Simulation summary

## Ga2Al2As2O9 (space group Pbam), Mg(Al)
r2SCAN with HSE06 band edges results
remark: further charges may be stable
unpaired-electron count n_unp at a net charge of 0: 1
unpaired-electron count n_unp at a net charge of -1: 0.00

## BaB4S7 (space group Pmn21)
r²SCAN results
averaged LO-phonon energy E_LO: 29 meV